r2SCAN meta-GGA run on cubic Ag2O in Pn-3m finished: cell volume V (Z = 2) = 107.6 Å³, volume per atom = 17.94 Å³
r2SCAN meta-GGA run on O4ScY in Cm finished: cell volume V = 140.7 Å³, number of atoms in the cell = 12, volume per atom = 11.72 Å³
r2SCAN meta-GGA run on Fe8TaZr3 in R3m finished: cell volume V (hexagonal axes) = 522.4 Å³, number of formula units Z = 3
r2SCAN meta-GGA run on Ge2In3La3Ni in P-62m finished: cell volume V = 219.4 Å³, number of formula units Z = 1
PET-OMat-S (machine-learned potential) run on CaGe2MnNi in I-4m2 finished: cell volume V (Z = 2) = 172.4 Å³, volume per atom = 17.24 Å³
r2SCAN meta-GGA run on Bi3Cu2In in Amm2 finished: cell volume V (12 atoms) = 294.1 Å³, volume per atom = 24.51 Å³
DFT-LDA run on AuO2 in Fmmm (remark: doubtful: it relaxed to a cell whose proportions differ from the given one's by over 8%) finished: cell volume V (Z = 4) = 165.3 Å³
MACE-MPA-0 (machine-learned potential) run on FeO4Sb in I4_1md finished: cell volume V (24 atoms) = 279.3 Å³
rev-vdW-DF2 run on S3SiTl2 in P-1 finished: cell volume V (Z = 2) = 316.2 Å³
r2SCAN+rVV10 run on P2Ru2Th in Pnma finished: cell volume V (20 atoms) = 326.6 Å³, volume per atom = 16.33 Å³
r2SCAN meta-GGA run on hollandite TiO2 in I4/m finished: cell volume V (Z = 8) = 308.8 Å³, volume per atom = 12.86 Å³
HSE06 hybrid DFT run on B2W in R-3m finished: cell volume V (hexagonal axes) = 163.0 Å³, number of atoms in the cell = 18